Calculated properties

At the PET-MAD-S 1.6 (machine-learned potential) level, BaCaMgTe3 [Cmcm] shows an atomic volume of 34.7 A^3/atom.
At the rVV10 level, CaVMnP2 [I-4m2] (remark: doubtful: it relaxed to a cell whose proportions differ from the given one's by over 8%) shows an atomic volume of 17.0 A^3/atom.